Simulation summary

Al2InScO6 in P-3m1 by r²SCAN => electron effective mass 0.46 m_e
C3H3CsN2O3S in P21/c by r2SCAN+rVV10 => electron effective mass 3.50 m_e
Y2MgGeN4 in I-42m by r²SCAN => electron effective mass 0.28 m_e
RbPdInCl6 in P312 by r2SCAN+rVV10 => electron effective mass 32.00 m_e
U3ThTl2O12 in R-3m by r²SCAN => electron effective mass 19.00 m_e
Hg3Te2Br2 in I213 by r2SCAN+rVV10 => electron effective mass 0.49 m_e
C15H21Br3 in R3 by r2SCAN+rVV10 => electron effective mass 3.90 m_e
(C2H6OS)(CH2Cl2) in P-1 by r2SCAN+rVV10 => electron effective mass 2.30 m_e